First-principles data

Crystal & Space group & Functional & Remark & Total spin moment [μB per formula unit] \\
\hline
Ag2Cr2RhS6 & C2/m & r2SCAN & - & 5.00 \\
VTaO4 & I41md & PBE & - & 2.00 \\
CMnNa$_{3}$O$_{7}$P & P2$_{1}$/m, monoclinic & PBEsol & other calculations of this phase find no net moment & 5.00 \\
BiF$_{8}$Mn & Cmmm, orthorhombic & r2SCAN+U & - & 0.00 \\
CsCdScTe3 & Cmcm & r2SCAN+rVV10 & - & 0.00 \\
actinium mononitride (AcN) & Pnma, orthorhombic & r2SCAN+rVV10 & - & 0.00 \\
Na$_{3}$O$_{3}$Sc & Pm$\bar{3}$m, cubic & r2SCAN & - & 0.00 \\
BiCdSbSn & R3m, rhombohedral & r2SCAN+rVV10 & - & 0.00 \\
Cs3Ta2As4O12Cl & P-1 & r2SCAN & - & 0.00 \\
AuBiBr$_{6}$ & C2/c, monoclinic & r2SCAN+rVV10 & - & 0.00 \\
Li3PrSb2 & P-3m1 & PBEsol & other calculations of this phase find no net moment & 2.01 \\
Nb$_{4}$Ru$_{5}$Sc & P4/mmm, tetragonal & r2SCAN & - & 1.2 \\